Crystal & Symmetry & Method & Result \\
\hline
CoIr3Ni2Si3 & P3m1, #156 & MACE-MPA-0 (machine-learned potential) & volume of the conventional unit cell 125.5 Å³; number of atoms in the cell 9; volume per atom 13.94 Å³ \\
Ti3MoC3N & R3m, #160 & GFN1-xTB (tight binding) & volume of the conventional unit cell (hexagonal axes) 237.3 Å³; number of atoms in the cell 24 \\
MgW4O12 & P1, #1 & r2SCAN+U & volume of the conventional unit cell (Z = 1) 207.1 Å³ \\
Sn3S2Se4 & P-3m1, #164 & HSE06+D3(BJ) & volume of the conventional unit cell 212.9 Å³; number of atoms in the cell 9 \\